Calculated properties

NaPbSeI (R3m) by DFT-PBEsol => conventional cell volume (hexagonal axes, Z = 3) 369.9 Å³, volume per atom 30.82 Å³
Eu2STe (P4/mmm) by PET-OMat-S (machine-learned potential) => unit cell volume 122.8 Å³, number of atoms in the cell 4, volume per atom 30.71 Å³
InBr (Cmcm) by HSE06+D3 => cell volume V (8 atoms) 245.3 Å³, volume per atom 30.66 Å³
CrPSiO (Pmc21) by PET-OMat-S (machine-learned potential) (remark: not the ground state) => unit cell volume 143.1 Å³, number of atoms in the cell 8